With r²SCAN, we obtain for a (010)-oriented monoclinic La₃Ag₂In₄ surface in C2/m (La₃Ag₂In₄-terminated, with La₃Ag₂In₄ beneath) an outer atoms move out from slab middle (In) of 0.13 Å, an outer atoms move out from slab middle (La) of -0.09 Å and an outer atoms move out from slab middle (Ag) of -0.14 Å.
With PBEsol, we obtain for tetragonal Y₂Zn₂In in P4/mbm (remark: without LO-TO splitting) a top optical phonon of 215 cm⁻¹.